DFT results

Calculations on BaTi4O9 (Pmmn, no. 59) with r2SCAN yield an absolute ratio of negative- to positive-Grüneisen mode contributions to thermal expansion at 300 K, calculated with r²SCAN of 4 %, a fully quasi-harmonic mean linear thermal expansivity at T = 300 K computed with r2SCAN of 8.5 10⁻⁶/K and an isochoric thermal pressure coefficient γ_V over the range 300 to 1000 K from r²SCAN of 4.17 MPa/K. When BaTi4O9 (Pmmn) is measured, the linear thermal expansion coefficient is 8.3 10⁻⁶/K (ceramic, substrate, typical value).
Calculations on Zr3Ni6Al2 (Im-3m, no. 229) with r2SCAN yield an absolute ratio of negative- to positive-Grüneisen mode contributions to thermal expansion at 300 K, calculated with r²SCAN of 0.00 %, a fully quasi-harmonic mean linear thermal expansivity at T = 300 K computed with r2SCAN of 11.1 10⁻⁶/K and an abs(mean α_L − 21 × 10⁻⁶/K) at 300 K (r²SCAN) of 10.5 10⁻⁶/K.
With r2SCAN, we obtain for GdNiC2 (Amm2, no. 38) an absolute ratio of negative- to positive-Grüneisen mode contributions to thermal expansion at 300 K, calculated with r²SCAN of 0.00 %, a fully quasi-harmonic mean linear thermal expansivity at T = 300 K computed with r2SCAN of 8.0 10⁻⁶/K and a Young's modulus times the square of the r2SCAN mean linear thermal expansion coefficient at 300 K of 15.0 J/(m³ K²).